Calculated properties

r2SCAN+U run on La2ZnNiO5 [#10] finished: maximum magnetic moment on an individual atom = 1.59 μ_B, magnetization = 0.00 T, energy gain of the FM state over the most stable alternative spin configuration = -61 meV per magnetic atom
r²SCAN run on CaRe2O6 [#26] finished: mass density = 7.63 g/cm3, ΔE vs. competing phases = 31 meV per atom, crystal binding energy relative to isolated atoms = 5.89 eV/atom, total density of states (TDOS) at EF = 0.41 per eV per atom
MACE-MPA-0 (machine-learned potential) run on TiWC [#156] finished: GH = 110.9 GPa, VRH Young's modulus = 291.5 GPa, elastic constant C11 = 450.1 GPa, elastic constant C12 = 182.2 GPa, elastic constant C13 = 152.3 GPa, elastic constant C33 = 487.0 GPa
r2SCAN+U run on CrWO3 [#155] finished: calculated direct band gap = 2.38 eV